Calculated properties

LDA predicts that Co$_3$FeMn$_4$ (P4/mmm) has an atomic orbital magnetic moment (most magnetic element) of 0.017 Bohr magnetons, a Voigt-Reuss-Hill Poisson ratio ν$_{VRH}$ of 0.317, an aggregate compressional wave velocity V$_P$ of 6.660 km s⁻¹, a transverse elastic wave velocity in the polycrystal of 3.447 km s⁻¹ and a Debye temperature (elastic) of 523.3 K.